Simulation summary

1. orthorhombic Ba2SiO4 [Pnma]: r²SCAN cell volume V 447.7 Å³, number of atoms in the cell 28
2. TiZn2In [P4/mmm]: r²SCAN unit cell volume 65.88 Å³, number of atoms in the cell 4
3. Al3In3P4As2 [Cm]: GGA-PBE conventional cell volume (Z = 2) 588.4 Å³
4. TiW3O8 [P2]: GGA-PBEsol conventional cell volume 129.6 Å³, number of formula units Z 1
5. CoNiTi2O6 [R3]: GGA-PBEsol (remark: not the ground state) unit cell volume (hexagonal axes) 296.3 Å³, number of atoms in the cell 30, volume per atom 9.877 Å³
6. Sr4MoO6 [C2/c]: r²SCAN+U conventional cell volume (44 atoms) 668.4 Å³, volume per atom 15.19 Å³
7. Ga4NP2As [I-42m]: r²SCAN unit cell volume (Z = 2) 289.8 Å³, volume per atom 18.11 Å³
8. Pa3Ge2 [P4/mbm]: r²SCAN unit cell volume 228.1 Å³, number of formula units Z 2
9. CoPd2Ni [P4/mmm]: MACE-MPA-0 (machine-learned potential) cell volume 53.54 Å³, number of formula units Z 1
10. rutile MoO2 [P42/mnm]: GGA-PBE unit cell volume (Z = 2) 69.53 Å³
11. B2GaAl2P5 [R3m]: GGA-PBEsol volume of the conventional unit cell (hexagonal axes, Z = 3) 501.0 Å³
12. GeZr4S3Se7 [P3m1]: HSE06+D3(BJ) unit cell volume 338.1 Å³, number of atoms in the cell 15
13. CsMnZrS3 [Cmcm]: r²SCAN+rVV10 cell volume V 588.7 Å³, number of formula units Z 4
14. NiO [P42/mmc]: GGA-PBEsol unit cell volume 38.40 Å³, number of atoms in the cell 4
15. Nb3TaO8 [Cmmm]: GGA-PBEsol unit cell volume 279.9 Å³, number of formula units Z 2
16. SrMo2Ge2C [P4/mmm]: BEEF-vdW volume of the unit cell (Z = 1) 105.4 Å³, volume per atom 17.56 Å³
17. Al7RhW12O48 [P1]: r²SCAN volume of the unit cell 1053 Å³, number of formula units Z 1
18. cubic Laves phase NbCo2: HSE volume of the unit cell 329.5 Å³, number of atoms in the cell 24
19. In3Ga2AlN3As3 [Cm]: GGA-PBEsol unit-cell volume 445.7 Å³, number of formula units Z 2, volume per atom 18.57 Å³
20. Sb2O3 [P-3m1]: SevenNet-0 (machine-learned potential) unit cell volume 71.91 Å³, number of atoms in the cell 5, volume per atom 14.38 Å³
21. Ti2V2Mn2FeCo [P4mm]: SevenNet-0 (machine-learned potential) unit-cell volume 99.11 Å³, number of atoms in the cell 8
22. CaEu4Cl4F6 [I4/mmm]: r²SCAN unit cell volume (Z = 2) 544.8 Å³
23. La3Be2B4 [P-3m1]: r²SCAN+rVV10 volume of the conventional unit cell 138.2 Å³, number of atoms in the cell 9
24. Re3SSe5 [Cm]: r²SCAN+rVV10 unit cell volume 363.3 Å³, number of formula units Z 2, volume per atom 20.18 Å³